{"compound": "orthorhombic PbCdO3", "space_group": "Pnma, no. 62", "method": "r2SCAN + spin-orbit coupling", "remark": "The undoped crystal's own electrons and holes change the coefficient by 10 μV/K or more up to 10¹⁹ per cm³ at 300 K, up to 10²⁰ at 600 K and up to 10²¹ at 900 K, and the second set's often at heavier doping and lower temperature too. Those values, of which some even have their sign reversed, hang on the gap, and on giving electrons and holes the same relaxation time. r2SCAN usually makes a gap too narrow", "σ/τ at zero doping and T = 600 K [×10¹⁸ per Ω m s]": 1.8, "σ/τ at zero doping and T = 900 K [×10¹⁸ per Ω m s]": 4.8}
{"compound": "trigonal SrPbS2O8", "space_group": "P-3m1, no. 164", "system": "in the SrCaS2O8 lattice", "method": "DFT (r2SCAN)", "calculated bandgap [eV]": 4.81}